Within DFT-r2SCAN, rhombohedral InGa4Al2Sb7 (R3m) is found to have a volume of the conventional unit cell (hexagonal axes) of 1256 Å³ and a number of atoms in the cell of 42. tetragonal Sc2OsSn (P4/mmm) was studied in DFT-r2SCAN, where its volume of the conventional unit cell (4 atoms) equals 79.60 Å³. cubic AuInCr4Se8 (F-43m) was studied in DFT-PBEsol, where its volume of the conventional unit cell (56 atoms) equals 1197 Å³. InAlAsSb (R3m) was studied in WC, where its volume of the conventional unit cell (hexagonal axes, 12 atoms) equals 342.7 Å³ and its volume per atom equals 28.55 Å³. rhombohedral Cd7S2Se5 (R3m) was studied in DFT-PBE, where its volume of the conventional unit cell (hexagonal axes, 42 atoms) equals 1206 Å³. Within DFT-r2SCAN, monoclinic BiScO4 (P2/c) is found to have a volume of the conventional unit cell (12 atoms) of 151.4 Å³. Within DFT-r2SCAN, hexagonal UGa (P-6m2) (remark: doubtful) is found to have a volume of the conventional unit cell of 38.93 Å³ and a number of formula units Z of 1. Within GFN1-xTB (tight binding), W3Se4STe (Cm) (remark: doubtful: it relaxed to a cell whose proportions differ from the given one's by over 8%) is found to have a volume of the conventional unit cell (Z = 2) of 332.6 Å³. Within DFT (LDA), r-BN (R3m) is found to have a volume of the conventional unit cell (hexagonal axes) of 51.78 Å³ and a number of atoms in the cell of 6. Within AM05, LiInS2 (Pna21) is found to have a volume of the conventional unit cell (Z = 4) of 366.4 Å³. Within Stillinger-Weber (force field), cubic Zn4SSe3 (P-43m) is found to have a volume of the conventional unit cell of 176.7 Å³ and a number of formula units Z of 1. ZnHgGe2P2As2 (P1) was studied in DFT (LDA), where its volume of the conventional unit cell equals 177.4 Å³, its number of formula units Z equals 1 and its volume per atom equals 22.18 Å³.